Simulation summary

## HgIn3Sb3Te (space group R3m)
PET-OMAD, quasi-harmonic to first order, at constant pressure, on a structure that the potential relaxed and DFT didn't results
heat capacity at constant pressure at 300 K by a learned potential: 195.2 J/(mol K)

## tetragonal ordered NaBr0.5Cl0.5 (space group P4/mmm)
PBE results
direction-averaged CLTE at 300 K: 45.83 ×10⁻⁶ K⁻¹
macroscopic Grüneisen parameter at 300 K: 1.844
constant-pressure heat capacity at 300 K: 52.16 J/(mol K)
S(298.15 K): 83.12 J/(mol K)

## cubic ordered CdSe0.75S0.25 (space group P-43m)
PBEsol results
direction-averaged CLTE at 300 K: 3.904 ×10⁻⁶ K⁻¹
macroscopic Grüneisen parameter at 300 K: 0.442
constant-pressure heat capacity at 300 K: 47.76 J/(mol K)
S(298.15 K): 82.72 J/(mol K)

## tetragonal Hf2CoCuSn2 (space group P-4m2), element: Sn
r²SCAN, harmonic results
high-to-low edge ratio of the lowest-lying vibrational band gap at the r2SCAN level (1 if no gap opens): 1.04
DFT-r2SCAN zero point energy: 29.8 meV per atom
vibrational entropy S_vib at 298 K (r2SCAN): 202.8 J/(mol K)
tin phonon band centre ω_av (r2SCAN): 151 cm^-1
⟨F⟩_Sn (r²SCAN): 174 N/m
RMS displacement of Sn along one axis at 0 K (r2SCAN): 0.0326 angstrom